## WSeS [Pnma], temperature: 300, bands: hse06, carriers: holes, doping: 19
r2SCAN's bands fitted to HSE06's (with spin-orbit coupling) results
E<sub>g</sub> of the adopted band structure in HSE06 with spin-orbit interaction: 1.45 eV

## Ag2MgGeO4 [I-4]
r2SCAN's bands fitted to HSE06's (with spin-orbit coupling) results
E<sub>g</sub> of the adopted band structure in HSE06 with spin-orbit interaction: 1.92 eV